{"compound": "WO2 (tungsten oxide)", "space_group": "Fm-3m", "method": "PET-OMat-S (machine-learned potential)", "conventional cell volume [Å³]": 128.4, "number of atoms in the cell": 12}
{"compound": "LaAuS2 (lanthanum gold sulfide)", "space_group": "Pc", "method": "PBEsol", "unit cell volume [Å³]": 219.4, "number of formula units Z": 2}
{"compound": "CeGaSn2Cl8 (cerium gallium tin chloride)", "space_group": "P-1", "method": "r²SCAN+U", "volume of the unit cell [Å³]": 378.2, "number of formula units Z": 1, "volume per atom [Å³]": 31.52}
{"compound": "CGeNbSn", "space_group": "P3m1", "method": "PBEsol", "cell volume V [Å³]": 144.5, "number of formula units Z": 2}
{"compound": "PbMgSeTe", "space_group": "P3m1", "method": "RPBE", "conventional cell volume (4 atoms) [Å³]": 155.4}
{"compound": "Mg2MoO4Cl2", "space_group": "Amm2", "method": "PBE", "unit-cell volume [Å³]": 1153, "number of formula units Z": 4}
{"compound": "cubic HgTe", "space_group": "F-43m", "method": "PBE", "cell volume (8 atoms) [Å³]": 294.2}
{"compound": "InGaAlP3", "space_group": "P3m1", "method": "PBEsol", "conventional cell volume [Å³]": 131.5, "number of atoms in the cell": 6}
{"compound": "Ba3Zr2S7 (barium zirconium sulfide)", "space_group": "Cmcm", "method": "r²SCAN+rVV10", "unit cell volume (48 atoms) [Å³]": 1219}
{"compound": "ZrN", "space_group": "P63/mmc", "method": "PET-MAD-S 1.6 (machine-learned potential)", "unit cell volume (Z = 2) [Å³]": 50.28}
{"compound": "Er3Pd4Sn4 intermetallic", "space_group": "Immm", "method": "PBE", "unit cell volume [Å³]": 477.4, "number of formula units Z": 2}
{"compound": "Co2FeNi intermetallic", "space_group": "Pmm2", "method": "BEEF-vdW", "conventional cell volume [Å³]": 44.78, "number of atoms in the cell": 4, "volume per atom [Å³]": 11.20}